First-principles data

Q: What does r²SCAN+rVV10 give for FrEuBi in P4/nmm?
A: The centre of gravity of the occupied Bi 6p states with respect to the top of the valence band is -1.63 eV.

Task: estimate the HSEsol result for ordered Mg0.5Zn0.5O in C2/m.
Answer: calculated band gap E_g 3.93 eV
When Mg0.5Zn0.5O (alloy) is measured, the band gap is 4.5 eV (film, metastable solid solution).

Q: What does r²SCAN+rVV10 give for RhF4 in P21/c?
A: The elastic modulus c11 is 51.5 GPa, the elastic modulus c12 is 19.7 GPa, the elastic modulus c13 is 32.6 GPa, the elastic modulus c22 is 73.1 GPa, the elastic modulus c23 is 42.9 GPa and the elastic modulus c33 is 91.8 GPa.

Task: estimate the DFT-r2SCAN result for La3YMg4 in P4/mmm.
Answer: shortest Y–Mg bond length 3.30 Å and shortest La–Mg bond length 3.43 Å